Compound, Space group, measured, Functional, Remark, Bulk modulus B_0 [GPa]
Sc2O2Se, P-3m1, -, MACE-MPA-0 (machine-learned potential), -, 125
rhombohedral ordered CaAl1.5Ga0.5B2O7, R3, -, MACE-MPA-0 (machine-learned potential), -, 100
Mn3Fe8Si5, Pm-3m, -, r²SCAN, -, 236
Mg4Pt3Zn, P4/mmm, -, PET-OMat-S (machine-learned potential), -, 102
triclinic CuWO4, -, bulk modulus 139 GPa, RPBE, it relaxed far from the starting structure, 53
monoclinic P4S6, P2_1/m, -, r2SCAN+rVV10, -, 12
tetragonal ScTi2Ni9, P4/mmm, -, r²SCAN, -, 194
9R Na, -, "Na (Im-3m): bulk modulus 6.61 GPa (299 K, adiabatic)", r²SCAN, -, 8
C7H6N4Se3, P-1, -, PET-MAD-S 1.6+D3(BJ) (machine-learned potential), -, 8
monoclinic WP5O15, P2_1/m, -, r2SCAN+U+rVV10, -, 37
tetragonal IrCu, P4/nmm, -, r²SCAN, -, 240
triclinic Cs6TlGaSb4, P-1, -, r²SCAN, -, 11
rhombohedral ordered MgMnS1.5Te0.5, R3m, -, PET-OMat-S (machine-learned potential), -, 50
Zr3TiPt4, P1, -, PBEsol, -, 183
Cu8Al2Si, C2/m, -, r²SCAN, -, 153
monoclinic CsNb4O10, C2/m, -, r²SCAN, -, 35